Computed values

We ran HSE on p-type carriers in NaCl-type TbN and found that its Seebeck coefficient at 900 K and a carrier concentration of 1e+18 cm⁻³ is 216 uV/K, its Seebeck coefficient at 900 K and a carrier concentration of 1e+19 cm⁻³ is 463 uV/K, its Seebeck coefficient at 900 K and a carrier concentration of 1e+20 cm⁻³ is 283 uV/K and its Seebeck coefficient at 900 K and a carrier concentration of 1e+21 cm⁻³ is 142 uV/K.
We ran r2SCAN + SOC on electrons as charge carriers in La2Al4O9 in Pbam and found that its Seebeck coefficient at 900 K and a carrier concentration of 1e+18 cm⁻³ is -791 uV/K, its Seebeck coefficient at 900 K and a carrier concentration of 1e+19 cm⁻³ is -592 uV/K, its Seebeck coefficient at 900 K and a carrier concentration of 1e+20 cm⁻³ is -394 uV/K and its Seebeck coefficient at 900 K and a carrier concentration of 1e+21 cm⁻³ is -195 uV/K.